DFT results

Compound & Symmetry & Case & Method & Migration energy for three-dimensional diffusion [eV] \\
\hline
delafossite LaCuO$_2$ & - & V$_\text{Cu}$ migration, ion charge: 1, path: the easiest that leads in all three directions & r2SCAN on a learned potential's paths & 4.53 \\
δ-Pd2Al3 & P-3m1 & Al migration by the interstitial mechanism, path: the easiest that leads in all three directions & r2SCAN on a learned potential's paths & 1.07 \\
orthorhombic BaV$_2$O$_6$ & C222, No. 21 & Vac$_\text{Ba}$ migration, ion charge: 2, path: the easiest that leads in all three directions & r2SCAN on a learned potential's paths & 2.01 \\
hcp Ru & P6$_3$/mmc, No. 194 & V$_\text{Ru}$ migration, path: the easiest that leads in all three directions & r2SCAN on a learned potential's paths & 2.40 \\
InAl3N4 & Cm & Al migration by the interstitial mechanism, charge: 3, path: the easiest that leads in all three directions & r2SCAN on a learned potential's paths & 1.65 \\
trigonal V$_6$C$_5$ & - & Vac$_\text{V}$ migration, path: the easiest that leads in all three directions & r2SCAN on a learned potential's paths & 4.96 \\